Computed values

[r2SCAN] Ta3IrGe2C (space group Fd-3m, No. 227): unit cell volume (Z = 16) = 1604 Å³
[LDA] YAg2Al2 (space group I4/mmm, No. 139): unit cell volume = 190.2 Å³, number of formula units Z = 2, volume per atom = 19.02 Å³
[r²SCAN+rVV10] KNbB2O6 (space group Cc, No. 9): unit cell volume = 513.2 Å³, number of atoms in the cell = 40, volume per atom = 12.83 Å³
[LDA] Ba4SrCaO6 (space group C2/m, No. 12): conventional cell volume = 440.9 Å³, number of formula units Z = 2
[SevenNet-l3i5 (machine-learned potential)] Zr6AuGa (space group Pm-3, No. 200): conventional cell volume (8 atoms) = 169.5 Å³
[r2SCAN] SrCeN2 (space group P4/nmm, No. 129): unit cell volume = 277.1 Å³, number of atoms in the cell = 16
[PET-OMat-S (machine-learned potential)] CuGaSnSe4 (space group I-4, No. 82): unit cell volume (Z = 2) = 363.3 Å³
[r2SCAN] ZrNb2N (space group P4/nmm, No. 129): unit cell volume (8 atoms) = 123.0 Å³
[r2SCAN] cotunnite-type zirconia: unit-cell volume (Z = 4) = 121.4 Å³
[PBE+D3] gallium(II) sulfide (space group R3m, No. 160): unit-cell volume (hexagonal axes) = 265.5 Å³, number of formula units Z = 6
[r²SCAN+rVV10] ZrSnPt2Se8 (space group P1, No. 1): unit cell volume = 575.4 Å³, number of formula units Z = 2
[r²SCAN+rVV10] SrNiSi (space group P4/nmm, No. 129): conventional cell volume = 138.5 Å³, number of atoms in the cell = 6, volume per atom = 23.08 Å³
[HSEsol] Ag2GeS3 (space group Cmc21): volume of the unit cell = 520.6 Å³, number of formula units Z = 4
[LDA] HfTiCrSi2 (space group Cmmm, No. 65): volume of the conventional unit cell (Z = 4) = 288.3 Å³, volume per atom = 14.42 Å³
[EAM (force field)] CuAl (space group P-6m2, No. 187): volume of the unit cell (Z = 1) = 30.04 Å³, volume per atom = 15.02 Å³
[r2SCAN] Co2Pd3 (space group R-3m, No. 166): volume of the conventional unit cell (hexagonal axes, Z = 3) = 202.3 Å³, volume per atom = 13.49 Å³
[r2SCAN] CuSnF6 (space group P-1, No. 2): unit cell volume = 105.0 Å³, number of atoms in the cell = 8, volume per atom = 13.13 Å³
[r2SCAN] LaSc4Ni5 (space group P4/mmm, No. 123): unit cell volume (10 atoms) = 166.9 Å³
[r2SCAN] Mg8RuAg2 (space group C2/m, No. 12): unit cell volume = 425.5 Å³, number of atoms in the cell = 22
[r2SCAN] BiCdS2Cl (space group Pnma, No. 62): unit cell volume (20 atoms) = 483.8 Å³, volume per atom = 24.19 Å³
[r²SCAN+rVV10] Cs2AuF (space group P21/m, No. 11): cell volume V = 280.5 Å³, number of atoms in the cell = 8, volume per atom = 35.06 Å³
[BEEF-vdW] CaPbHf2O6 (space group Imm2): volume of the conventional unit cell = 274.5 Å³, number of formula units Z = 2
[HSE06] ZnMoO4 (space group P2/c): unit cell volume = 132.0 Å³, number of formula units Z = 2, volume per atom = 11.00 Å³
[r2SCAN] TiVGe2Si2 (space group F222, No. 22): cell volume V (Z = 4) = 339.5 Å³